antimonselite (antimony triselenide), Er replacing Sb (Er_Sb), 4c site at fractional coordinates (0.03, 0.25, 0.24), growth optimized for forming this defect by r²SCAN+rVV10 with HSE06 band edges (remark: The perfect crystal gains by a distortion that a defect or a carrier set off in another calculation, so it is probably unstable at 0 K, and these numbers are for the undistorted form) => formation energy with Fermi level at valence band top (charge +2) 1.40 eV, formation energy with Fermi level at valence band top (charge +1) 0.96 eV, formation energy with Fermi level at valence band top (charge 0) 1.06 eV, formation energy with Fermi level at valence band top (charge -1) 2.27 eV, formation energy with Fermi level at valence band top (charge -2) 3.05 eV
rubidium tetrabromoaurate [P2_1/c, #14], O replacing Br (O_Br), 4e (0.46, 0.7, 0.33), μ_i from equilibrium with the host's decomposition phases by r²SCAN+rVV10 with HSE06 band edges => formation energy with Fermi level at valence band top (charge +1) 1.27 eV, formation energy with Fermi level at valence band top (charge 0) 2.50 eV, formation energy with Fermi level at valence band top (charge -1) 4.29 eV
calcium diselenite [Pbca, #61], S replacing O (S_O), 8c site at fractional coordinates (0.24, 0.13, 0.77), growth optimized for forming this defect by r²SCAN with HSE06 band edges (remark: further charges may be stable) => formation energy with Fermi level at valence band top (charge +2) 2.31 eV, formation energy with Fermi level at valence band top (charge +1) 3.21 eV, formation energy with Fermi level at valence band top (charge 0) 4.16 eV
BaSr2F6 [I4/mmm, #139], Sm replacing Sr (Sm_Sr), under the most favorable growth conditions for the defect by r²SCAN with HSE06 band edges => formation energy with Fermi level at valence band top (charge +1) -7.01 eV, formation energy with Fermi level at valence band top (charge 0) 0.80 eV, formation energy with Fermi level at valence band top (charge -1) 9.35 eV
vanadium(V) oxide [Pnma, #62], O interstitial (O_i), in equilibrium with the host's decomposition products by r²SCAN+rVV10 with HSE06 band edges => formation energy with Fermi level at valence band top (charge +4) -3.28 eV, formation energy with Fermi level at valence band top (charge +3) -2.09 eV, formation energy with Fermi level at valence band top (charge +2) -2.58 eV, formation energy with Fermi level at valence band top (charge +1) -0.20 eV, formation energy with Fermi level at valence band top (charge 0) 1.91 eV, formation energy with Fermi level at valence band top (charge -1) 6.00 eV
MgBe2Te3 [Cc, #9], Al replacing Mg (Al_Mg), under the most favorable growth conditions for the defect by r²SCAN+rVV10 with HSE06 band edges => formation energy with Fermi level at valence band top (charge +1) -1.18 eV, formation energy with Fermi level at valence band top (charge -1) 3.68 eV
ordered AgAlTe0.5Se1.5 [C2, #5], F replacing Se (F_Se), 4c site at fractional coordinates (0.25, 0.27, 0.71), growth optimized for forming this defect by r²SCAN+rVV10 with HSE06 band edges => formation energy with Fermi level at valence band top (charge +1) 0.76 eV, formation energy with Fermi level at valence band top (charge 0) 2.55 eV, formation energy with Fermi level at valence band top (charge -1) 3.53 eV
ordered BeTe0.6Se0.4 [I-4m2, #119], Se interstitial (Se_i), under the most favorable growth conditions for the defect by r²SCAN with HSE06 band edges => formation energy with Fermi level at valence band top (charge +2) 3.69 eV, formation energy with Fermi level at valence band top (charge +1) 3.76 eV, formation energy with Fermi level at valence band top (charge 0) 3.52 eV, formation energy with Fermi level at valence band top (charge -1) 6.18 eV, formation energy with Fermi level at valence band top (charge -2) 8.56 eV